Task: estimate the r2SCAN result for ilmenite NiTiO3 (R-3).
Answer: a-axis length 5.025 Å and cell length c 13.726 Å
When it is measured, a = 5.03, c = 13.79 Å.

Q: What does r2SCAN give for FMg₆NSi₂ (Fm-3m, #225) (biaxially strained by -1.6% in the (111) plane)?
A: The a-axis length is 8.458 Å, the calculated density is 2.581 g/cc, the mean nearest-neighbour distance is 2.243 Å, the shortest Si nearest-neighbour distance is 2.966 Å, the longest Si bond length in the first coordination shell is 3.019 Å and the strain perpendicular to the (111) plane is 0.896 %.